{"formula": "monoclinic Tl2InPaSe4", "sg": "P2/m", "xc": "r2SCAN+rVV10", "cell volume per atom [Å^3/atom]": 29.1}
{"formula": "orthorhombic CuBSeS", "sg": "I2_12_12_1", "xc": "DFT-r2SCAN", "calculated minimum direct band gap [eV]": 1.84}
{"formula": "rhombohedral RbGdSe2", "sg": "R-3m", "case": "at a temperature of 600 K", "xc": "r2SCAN+rVV10", "force from third-order IFCs as % of that from second-order IFCs at classical thermal displacements": 30, "100 × τ_4ph⁻¹/τ_total⁻¹ for heat-carrying modes": 16, "off-diagonal contribution to lattice thermal conductivity in percent": 6}
{"formula": "monoclinic TeSe2", "sg": "C2/m", "case": "(111) surface, terminated by TeSe2 over TeSe2, from the bulk band edges", "xc": "DFT-HSE06", "surface electron affinity [eV]": 4.03}